Computed values

| crystal | symmetry | theory | free-carrier plasma frequency [eV] | root-mean-square Fermi velocity [×10⁵ m/s] | ρ_0 × λ [×10⁻¹⁶ Ω m²] | minimum unscreened plasma frequency [eV] | largest principal plasma frequency [eV] | ρλ product along the best axis [×10⁻¹⁶ Ω m²] |
|---|---|---|---|---|---|---|---|---|
| tetragonal Y-Ni-Rh compound Y5NiRh4 | No. 123 | r²SCAN | 4.07 | 5.12 | 17.0 | 3.45 | 5.09 | 12.7 |
| Sr3MgIn2 | Cmmm | r²SCAN | 4.68 | 6.71 | 15.6 | 4.48 | 4.86 | 14.8 |
| hexagonal La-Os compound LaOs2 | No. 194 | r²SCAN | 3.62 | 3.11 | 12.9 | 3.15 | 3.84 | 12.1 |
| orthorhombic Ba-Sr-Ca compound BaSr6Ca5 | No. 71 | r²SCAN | 2.44 | 3.34 | 30.5 | 2.37 | 2.52 | 29.5 |
| monoclinic Sc4Nb2C3Bi3 | No. 15 | r²SCAN | 3.74 | 4.53 | 17.7 | 1.72 | 4.49 | 12.8 |
| orthorhombic Sc5Sb2 (scandium antimonide) | No. 63 | r²SCAN | 2.36 | 2.37 | 22.6 | 0.92 | 2.86 | 15.3 |
| orthorhombic Ca2Rh2CuSi3 (calcium rhodium copper silicide) | No. 38 | r²SCAN | 3.09 | 4.44 | 24.3 | 3.06 | 3.14 | 24.2 |
| orthorhombic SrHf2F11 (strontium hafnium fluoride) | No. 72 | r²SCAN | 0.45 | 0.38 | 102 | 0.33 | 0.58 | 70.5 |
| tetragonal Mn-Rh-Ga compound Mn3Rh4Ga | No. 139 | r²SCAN | 3.39 | 3.08 | 14.7 | 3.21 | 3.48 | 13.9 |
| rhombohedral Ni-Pd-Pt compound Ni3PdPt3 | No. 148 | r²SCAN | 4.15 | 3.03 | 11.8 | 4.03 | 4.40 | 10.3 |
| rhombohedral Cu-Ga compound Cu5Ga | No. 155 | r²SCAN | 7.78 | 10.1 | 8.65 | 7.46 | 8.40 | 7.63 |
| rhombohedral YIrAl4Ge2 (yttrium iridium aluminum germanide) | No. 166 | r²SCAN | 3.74 | 6.56 | 25.7 | 2.89 | 4.10 | 20.8 |